Simulation summary

formula & symmetry & system & functional & mean-field T_N from exchange constants fitted to magnetic orderings in HSE06 [K] & HSE06 Weiss constant from a fit to ordered spin states [K] & magnon bandwidth W from a fit to HSE06 energies of magnetic configurations [meV] & magnon velocity from HSE06 energy mapping [km s⁻¹] \\
\hline
CuBeO2 & No. 131 & transition: Néel & HSE06 fit to orders & 59 & 14 & 63 & 7.8 \\